{"compound": "Zr2Si2TeSe", "space_group": "P4mm", "method": "r2SCAN+rVV10", "volume of the unit cell [Å³]": 122.9, "number of atoms in the cell": 6}